Computed values

Pb2MnAlO2(BO3)2 [P21/c] by r²SCAN+U -> average Bader volume of Pb 23.5 Å^3, average Bader volume of Mn 8.0 Å^3, average Bader volume of Al 3.3 Å^3, average Bader volume of B 1.7 Å^3, average Bader volume of O 13.5 Å^3
tetragonal CaRhPtSi2 [I-4m2] by DFT-r2SCAN -> average Bader volume of Ca 12.7 Å^3, average Bader volume of Rh 19.3 Å^3, average Bader volume of Pt 22.9 Å^3, average Bader volume of Si 14.6 Å^3